DFT results

[r²SCAN+rVV10] Ba3SnI2 (space group C2/m): field gradient Vzz (Sn) = 2.67 ×10²¹ V/m², field gradient's asymmetry (Sn) = 0.09
[r²SCAN+rVV10] Ga2BiP (space group I-42d): elastic constant (C11) = 101 GPa, elastic constant (C12) = 43.4 GPa, elastic constant (C13) = 46.3 GPa, elastic constant (C33) = 97.2 GPa, elastic constant (C44) = 51.2 GPa, elastic constant (C66) = 47.7 GPa
[r2SCAN] La2Ni4CuGa3 (space group P-4m2): mean Bader charge (La) = 1.52 e, mean Bader charge (Ni) = -0.57 e, mean Bader charge (Cu) = -0.27 e, mean Bader charge (Ga) = -0.16 e
[r2SCAN] Fe6CuAlC (space group F-43m), H in an interstitial position: binding energy of one added H atom = -0.15 eV, volume that one added H atom takes up = 2.1 Å³, change of the cell's net moment with one H atom added = -0.53 μB, net moment lost on adding one H atom = 0.53 μB